{"formula": "La2Pd4GaAs3", "sg": "P-4m2", "xc": "DFT (r2SCAN)", "average interband dielectric loss factor ε″ over the 800–2500 nm band": 26}
{"formula": "Sr₃In₅", "sg": "#63", "xc": "DFT (r2SCAN)", "E_f [eV per atom]": -0.60}
{"formula": "Sr (111) on top of Li₂O (110)", "xc": "r2SCAN+rVV10 with HSE06 band edges", "barrier height ΦBn [eV]": 2.21}
{"formula": "Hf3AuIn2", "sg": "P4/mmm", "xc": "DFT (r2SCAN)", "avg. Bader vol. (Hf) [Å^3]": 17.2, "avg. Bader vol. (Au) [Å^3]": 23.4, "avg. Bader vol. (In) [Å^3]": 24.2}
{"formula": "Hf15SiO32", "sg": "I-42m", "xc": "DFT (r2SCAN)", "magnetic moment [Bohr magnetons per atom]": 0.00}
{"formula": "Ag₃Cu₃P₂S₈", "sg": "#1", "case": "Sᵢ, under the most favorable growth conditions for the defect", "xc": "r2SCAN with HSE06 band edges", "formation energy E_f of the defect with charge 0 for a Fermi level at the top of the valence band [eV]": 1.70, "formation energy E_f of the defect with charge -1 for a Fermi level at the top of the valence band [eV]": 3.66, "formation energy E_f of the defect with charge -2 for a Fermi level at the top of the valence band [eV]": 5.49}
{"formula": "Ba₃Mn₂O₈", "sg": "#166", "xc": "DFT (r2SCAN)", "remark": "without scattering by spins", "lattice thermal conductivity along the a axis at 300 K from the Boltzmann transport equation with r2SCAN [W m⁻¹ K⁻¹]": 0.93, "component of the lattice thermal conductivity tensor along b at 300 K (DFT-r2SCAN, BTE) [W m⁻¹ K⁻¹]": 0.93, "κL along c at 300 K (r2SCAN-BTE) [W m⁻¹ K⁻¹]": 1.15, "isotopically pure average lattice thermal conductivity at 300 K (r2SCAN, BTE) [W m⁻¹ K⁻¹]": 1.01, "max. principal κL (300 K, BTE, r2SCAN) [W m⁻¹ K⁻¹]": 1.15}
{"formula": "cubic Y₂O₃", "sg": "#206", "case": "Mnᵢ", "xc": "hybrid DFT (HSE06)", "triple donor level (+2/+3) above Ev [eV]": 1.45, "triple donor level (+2/+3) below Ec [eV]": 4.20, "double donor level (+1/+2) above Ev [eV]": 4.31, "double donor level (+1/+2) below Ec [eV]": 1.34}
{"formula": "Li₂TlNbS₄", "sg": "#121", "xc": "DFT (r2SCAN)", "hull distance [meV/atom]": 31, "cohesive energy per atom [eV per atom]": 4.07, "crystal density [g/cm^3]": 3.82, "ΔHf (incl. SOC) [eV per atom]": -1.116}
{"formula": "SnSi₂As₄", "sg": "#111", "case": "T/K = 600", "xc": "DFT (r2SCAN)", "cutoff frequency for 50% of the phonon heat transport in 100 nm grains [cm-1]": 62, "cutoff frequency for 90% of the phonon heat transport in 100 nm grains [cm-1]": 146}
{"formula": "ZrNbIr₆", "sg": "#123", "xc": "DFT (r2SCAN)", "resistivity–mean free path product along the worst axis [×10⁻¹⁶ Ω m²]": 11.7}
{"formula": "chalcopyrite MgSnP₂", "case": "electron carriers", "xc": "r2SCAN with spin–orbit coupling", "thermoelectric power at 900 K and a carrier density of 1e+18 cm⁻³ [μV K⁻¹]": -653, "thermoelectric power at 900 K and a carrier density of 1e+19 cm⁻³ [μV K⁻¹]": -460, "thermoelectric power at 900 K and a carrier density of 1e+20 cm⁻³ [μV K⁻¹]": -296, "thermoelectric power at 900 K and a carrier density of 1e+21 cm⁻³ [μV K⁻¹]": -158}
{"formula": "LaZnSbS", "sg": "#166", "xc": "r2SCAN+rVV10", "N(EF) including spin-orbit coupling [per eV per atom]": 0.008}
{"formula": "Rh₁₄CuZn", "sg": "#123", "xc": "DFT (r2SCAN)", "Im ε_inter at ħω = 0.5 eV": 223, "Im ε_inter at ħω = 0.75 eV": 147, "Im ε_inter at ħω = 1 eV": 110, "Im ε_inter at ħω = 1.25 eV": 72, "Im ε_inter at ħω = 1.5 eV": 50, "Im ε_inter at ħω = 2 eV": 27}
{"formula": "C₁₂H₈N₄O₁₄Pr₂", "sg": "#15", "xc": "r2SCAN+rVV10", "conduction-band mass along the layers [m_e]": 9.0, "electron effective mass for density of states calculations [m_e]": 7.3, "effective density of states in the conduction band at 300 K [per cm³]": 4.9e+20, "E_CB2 − E_CB1 [eV]": 0.00, "hole eff. mass [m_e]": 4.2, "mh* (∥ layers) [m_e]": 3.2}
{"formula": "ZnMoTeO6", "sg": "P21212", "xc": "r2SCAN+rVV10 and r2SCAN", "highest thickness-shear piezoelectric coupling K² [%]": 0.2, "maximum e31,f [C m⁻²]": 0.14, "(e31,f²/ε)_max [GPa]": 0.1}